DFT results

[PBEsol] tetragonal HfO3Sr: cell volume (Z = 4) = 268.8 Å³, volume per atom = 13.44 Å³
[r2SCAN] Al3CoCuHf3Rh (space group P-6, hexagonal): unit-cell volume (9 atoms) = 144.5 Å³
[PBE] WTiO4 (space group Cmmm): unit cell volume (Z = 2) = 132.9 Å³, volume per atom = 11.08 Å³
[r2SCAN+U] CoO6Se2Zn (space group Pnn2, orthorhombic): volume of the unit cell (20 atoms) = 323.6 Å³
[PBEsol] α-TiO (space group C2/m): volume of the unit cell (20 atoms) = 209.2 Å³
[PET-OMAD-S (machine-learned potential)] CdSSe2TeZn3 (space group Cm, monoclinic): volume of the conventional unit cell = 388.1 Å³, number of formula units Z = 2
[PET-MAD-S 1.6 (machine-learned potential)] CGaTa2 MAX phase: cell volume V (8 atoms) = 113.0 Å³
[PBEsol] CoNiB2 (space group C2/m): volume of the unit cell = 123.3 Å³, number of atoms in the cell = 16
[HSE03+SOC] GeMo2N (space group P63/mmc, hexagonal): unit cell volume (8 atoms) = 100.3 Å³, volume per atom = 12.53 Å³
[MS-B86bl] CaNTl (space group P4/nmm, tetragonal): cell volume (6 atoms) = 117.8 Å³
[PBE] AlCoNiTi (space group P4mm, tetragonal): cell volume = 51.10 Å³, number of formula units Z = 1, volume per atom = 12.78 Å³
[r2SCAN] AuIn3Pt2Y3 (space group P-62m, hexagonal): cell volume (Z = 1) = 197.7 Å³